Simulation summary

Within PBE, titanium(IV) oxide (TiO2) [P3121, no. 152] is found to have a conventional cell volume of 179.8 Å³ and a number of formula units Z of 3. Within PBEsol, ordered In0.75Ga0.25As [Pmm2, no. 25] is found to have a conventional cell volume of 214.0 Å³ and a number of atoms in the cell of 8. Within PBEsol, B2 ruthenium monosilicide is found to have a conventional cell volume (Z = 1) of 24.77 Å³. Within r²SCAN+rVV10, marcasite-type nickel diarsenide is found to have a conventional cell volume of 96.54 Å³ and a number of atoms in the cell of 6. PbCd3TeSSe2 [Cm, no. 8] was studied in r2SCAN, where its conventional cell volume (Z = 2) equals 490.3 Å³. Within PBE, Mg3Zn3S5Se [P3m1] is found to have a conventional cell volume of 266.1 Å³, a number of formula units Z of 1 and a volume per atom of 22.17 Å³. Within rev-vdW-DF2, SnPTe3 [R-3, no. 148] is found to have a conventional cell volume (hexagonal axes) of 936.9 Å³ and a number of atoms in the cell of 30. Within r2SCAN, SiTe2 [I-4] is found to have a conventional cell volume (30 atoms) of 1472 Å³ and a volume per atom of 49.06 Å³. Within mBEEF, Ti6Al2C [Fm-3m, no. 225] is found to have a conventional cell volume of 551.0 Å³ and a number of formula units Z of 4. Pd3C [R-3c, no. 167] was studied in r2SCAN, where its conventional cell volume (hexagonal axes) equals 316.9 Å³ and its number of formula units Z equals 6. Within r2SCAN, Sr2HoOsO6 [I4/m] is found to have a conventional cell volume (Z = 2) of 274.2 Å³ and a volume per atom of 13.71 Å³. Within r²SCAN+rVV10, RbMgSF [I-4m2, no. 119] is found to have a conventional cell volume (Z = 4) of 306.2 Å³. InBO2 [P-3m1, no. 164] was studied in r2SCAN, where its conventional cell volume (Z = 6) equals 407.0 Å³ and its volume per atom equals 16.96 Å³. tantalum monoarsenide (TaAs) [I41md, no. 109] was studied in PBE, where its conventional cell volume (Z = 4) equals 141.1 Å³ and its volume per atom equals 17.63 Å³. Within r2SCAN, ZrNi3As2 [C2/m, no. 12] is found to have a conventional cell volume of 499.7 Å³ and a number of atoms in the cell of 36. Within r2SCAN, La3AgIn2 [P-3m1, no. 164] is found to have a conventional cell volume (Z = 2) of 362.8 Å³. Within PBE, ideal β-cristobalite germanium(IV) oxide [Fd-3m, no. 227] is found to have a conventional cell volume (24 atoms) of 505.6 Å³. Within r2SCAN, Co2Cu3Al3 [Pmmm, no. 47] (remark: doubtful) is found to have a conventional cell volume of 96.73 Å³, a number of formula units Z of 1 and a volume per atom of 12.09 Å³. Within HSE06, Pb4ZnS4Se [R3m] is found to have a conventional cell volume (hexagonal axes, 30 atoms) of 760.1 Å³. TeSeO4 [Pmmn, no. 59] was studied in MACE-MPA-0+D3(BJ) (machine-learned potential), where its conventional cell volume equals 189.6 Å³ and its number of atoms in the cell equals 12. Within Stillinger-Weber (force field), Zn6S5Se [P-4m2] is found to have a conventional cell volume (Z = 1) of 243.9 Å³. NaBaScWO6 [F-43m] was studied in PBEsol, where its conventional cell volume equals 519.0 Å³, its number of formula units Z equals 4 and its volume per atom equals 12.98 Å³. Within rVV10, NbSiSe [P4/nmm] is found to have a conventional cell volume of 114.4 Å³ and a number of atoms in the cell of 6. Within LDA, Sn2Pb2CGe3 [R3m, no. 160] is found to have a conventional cell volume (hexagonal axes, Z = 3) of 603.3 Å³. Within PBEsol, Ca3SnSe4 [Pm-3m, no. 221] is found to have a conventional cell volume of 206.0 Å³, a number of formula units Z of 1 and a volume per atom of 25.75 Å³. Within PET-MAD-S 1.6 (machine-learned potential), Be3La2Sb4 [P-6m2, no. 187] is found to have a conventional cell volume (9 atoms) of 267.4 Å³. Within GFN1-xTB (tight binding), In3Al3P5Bi [P3m1, no. 156] is found to have a conventional cell volume of 308.0 Å³ and a number of atoms in the cell of 12. Within r2SCAN, WFeSi [Pnma] is found to have a conventional cell volume of 154.3 Å³ and a number of formula units Z of 4. Within BLYP, platinum (Pt) is found to have a conventional cell volume (4 atoms) of 66.21 Å³ and a volume per atom of 16.55 Å³. Within PBEsol, Sr2AuN [R-3m] is found to have a conventional cell volume (hexagonal axes, Z = 3) of 280.1 Å³ and a volume per atom of 23.34 Å³. Within r2SCAN, Sr2Pd4Sb3 [Cmce, no. 64] is found to have a conventional cell volume (36 atoms) of 795.6 Å³. Within r2SCAN, ZrSi4C5 [R3m] is found to have a conventional cell volume (hexagonal axes) of 344.5 Å³ and a number of atoms in the cell of 30.